Au1 I1 O2 Sr2 [R3̄m] by MACE-MPA-0 (machine-learned potential) → volume per atom 25.6 A^3/atom
MoRu3 [Pmm2] by r2SCAN meta-GGA → volume per atom 14.0 A^3/atom
Ga2 Ir1 Ni1 [P4/mmm] by r2SCAN meta-GGA → volume per atom 12.9 A^3/atom
Cu2 Mn1 Ni5 [I4/mmm], at p = 4 GPa by GGA-PBEsol → volume per atom 10.6 A^3/atom